First-principles data

SiGe2 (C2221) | PBEsol | volume of the unit cell (Z = 8): 467.9 Å³
Na2RhNpSe4 (P2/m) | r2SCAN | volume of the unit cell (Z = 1): 185.9 Å³ | volume per atom: 23.24 Å³
SnGe (Pm) | MACE-MPA-0 (machine-learned potential) | volume of the unit cell: 345.9 Å³ | number of formula units Z: 6
PtRuNi2Si2 (P4mm) | PBEsol | volume of the unit cell: 73.33 Å³ | number of formula units Z: 1